First-principles data

Within r²SCAN, beta-NaCaAlF6 is found to have a unit cell volume (Z = 3) of 347.8 Å³.

Within EAM (force field), Fe6CoPt (P4/mmm, #123) is found to have a unit cell volume (Z = 1) of 91.98 Å³.

BaCdOSe (Cmcm) was studied in GGA-PBEsol, where its unit cell volume equals 363.5 Å³ and its number of formula units Z equals 4.

Within DFT-LDA, Ni2SnTe2 (P63/mmc, #194) is found to have a unit cell volume (10 atoms) of 198.8 Å³ and a volume per atom of 19.88 Å³.